Simulation summary

| Compound | Symmetry | Case | Functional | Result | measured |
|---|---|---|---|---|---|
| CoAgSn4 | C2/c | - | r2SCAN | ΔE_f 0.15 eV atom⁻¹ | - |
| monoclinic gadolinium bismuth gold oxide (GdBi2AuO6) | P2/m | temperature: 600 K | r2SCAN | frequency at which the normalised accumulated lattice thermal conductivity reaches 50% 44 cm^-1; frequency at which the normalised accumulated lattice thermal conductivity reaches 90% 218 cm^-1 | - |
| rhombohedral calcium nickel platinum oxide (CaNiPt3O8) | R-3m | - | r2SCAN+U | energy above the ground-state hull 13 meV atom⁻¹; mass density 7.54 g/cc; formation enthalpy with spin-orbit coupling -1.263 eV atom⁻¹ | - |
| triclinic MgSO4·5H2O | P-1 | - | r2SCAN+rVV10 | energy above the ground-state hull 12 meV atom⁻¹; cohesive energy per atom 3.96 eV atom⁻¹; mass density 2.01 g/cc | density = 1.896 g/cm³ (pentahydrite) |